DFT results

formula & space group & system & functional & result & measured \\
\hline
CaB2Se4 & Cccm & - & r2SCAN+rVV10 & calculated density 4.33 g/cm³; E_compound − E_competing phases 32 meV/atom; cohesion energy 4.44 eV atom⁻¹ & - \\
BaGeTeO6 & P312 & - & DFT (PBE) & calculated density 5.27 g/cm³; E_compound − E_competing phases -61 meV/atom; cohesion energy 4.74 eV atom⁻¹ & - \\
TiK3As2 & Ibam & - & DFT (r2SCAN) & calculated density 2.74 g/cm³; cohesion energy 2.88 eV atom⁻¹ & - \\
rock-salt CaSe & - & - & r2SCAN+rVV10 & calculated density 3.83 g/cm³; E_compound − E_competing phases -394 meV/atom; cohesion energy 4.79 eV atom⁻¹ & density 3.8 g/cm³, cohesive energy 185 kcal/mol \\
Be2NiCo & P4/mmm & - & DFT (r2SCAN) & calculated density 6.59 g/cm³; E_compound − E_competing phases -1 meV/atom; cohesion energy 4.59 eV atom⁻¹; electronic DOS g(E_F) 0.39 per eV per atom & - \\
tetragonal Pt2Si & - & - & DFT (PBEsol) & calculated density 15.14 g/cm³; electronic DOS g(E_F) 0.25 per eV per atom & density 15.196 g/cm³ (α, ZrH2 type, at 34 at.% Si, X-ray density) \\
SrCu2Si2 & I4/mmm & - & DFT (PBE) & calculated density 5.12 g/cm³; E_compound − E_competing phases -53 meV/atom; cohesion energy 3.92 eV atom⁻¹; electronic DOS g(E_F) 0.33 per eV per atom & - \\
LaPt4B & P6/mmm & - & DFT (r2SCAN) & calculated density 15.39 g/cm³; cohesion energy 6.36 eV atom⁻¹; electronic DOS g(E_F) 0.28 per eV per atom & - \\
ordered LiSn0.5Ge0.5O2 & I-42m & - & DFT (r2SCAN) & calculated density 4.73 g/cm³; cohesion energy 4.50 eV atom⁻¹ & - \\
Be2Sc & P6/mmm & - & DFT (PBE) & calculated density 2.53 g/cm³; E_compound − E_competing phases 110 meV/atom; cohesion energy 3.90 eV atom⁻¹; electronic DOS g(E_F) 0.55 per eV per atom & - \\
Ga5AgMg2Li2 & P4_2/m & - & DFT (r2SCAN) & calculated density 5.09 g/cm³; E_compound − E_competing phases 98 meV/atom; cohesion energy 2.52 eV atom⁻¹; electronic DOS g(E_F) 0.29 per eV per atom & - \\
Ba4NI4Br & I222 & - & r2SCAN+rVV10 & calculated density 4.57 g/cm³; E_compound − E_competing phases 34 meV/atom; cohesion energy 3.97 eV atom⁻¹ & - \\
Ba2OTe & P4/nmm & - & DFT (PBE) & calculated density 5.31 g/cm³; E_compound − E_competing phases -41 meV/atom; cohesion energy 4.54 eV atom⁻¹ & - \\
TiH & I-4m2 & - & DFT (PBEsol) & calculated density 4.28 g/cm³; electronic DOS g(E_F) 0.80 per eV per atom & - \\
BiPtK & Pnma & ISPIN = 1 & DFT (r2SCAN) & calculated density 9.30 g/cm³; cohesion energy 3.31 eV atom⁻¹; electronic DOS g(E_F) 0.33 per eV per atom & - \\
testibiopalladite (PdSbTe) & - & - & r2SCAN+rVV10 & calculated density 8.31 g/cm³; cohesion energy 3.63 eV atom⁻¹; electronic DOS g(E_F) 0.435 per eV per atom & - \\
Na2GeS3 & Cc & - & r2SCAN+rVV10 & calculated density 2.64 g/cm³; E_compound − E_competing phases 26 meV/atom; cohesion energy 3.57 eV atom⁻¹ & Na2GeS3 (monoclinic, P21/c): density 2.6 g/cm³ (calculated from lattice parameters, X-ray) \\
Ga4Ag4Ba & I422 & - & DFT (r2SCAN) & calculated density 7.18 g/cm³; E_compound − E_competing phases 125 meV/atom; cohesion energy 2.92 eV atom⁻¹; electronic DOS g(E_F) 0.19 per eV per atom & - \\
ScTh2H6 & Immm & - & r2SCAN+rVV10 & calculated density 7.85 g/cm³; E_compound − E_competing phases 29 meV/atom; cohesion energy 4.07 eV atom⁻¹; electronic DOS g(E_F) 0.18 per eV per atom & - \\
PbSO4 & I4_1/a & - & DFT (PBEsol) & calculated density 6.39 g/cm³ & PbSO4 (Pnma): density 6.2 g/cm³ (298 K) \\
Sr2SiS4 & I-42d & - & DFT (PBE) & calculated density 2.64 g/cm³; E_compound − E_competing phases 39 meV/atom; cohesion energy 4.41 eV atom⁻¹ & Sr2SiS4 (monoclinic, P21/m): density 3.18 g/cm³ (direct density measurement) \\
BaCrRuH6 & C2/c & - & DFT (r2SCAN) & calculated density 4.09 g/cm³; E_compound − E_competing phases 64 meV/atom; cohesion energy 3.16 eV atom⁻¹ & - \\
Heusler SnZrPd2 & - & - & DFT (r2SCAN) & calculated density 9.80 g/cm³; E_compound − E_competing phases 47 meV/atom; cohesion energy 5.04 eV atom⁻¹; electronic DOS g(E_F) 0.41 per eV per atom & - \\
AlO3H3 & Cm & - & r2SCAN+rVV10 & calculated density 2.59 g/cm³; E_compound − E_competing phases 18 meV/atom; cohesion energy 4.67 eV atom⁻¹ & AlO3H3 (P21/c): cohesive energy 716.42 kcal/mol (enthalpy of atomisation at 298.15 K); AlO3H3 (monoclinic, P21/c): density 2.42 g/cm³ (298 K) \\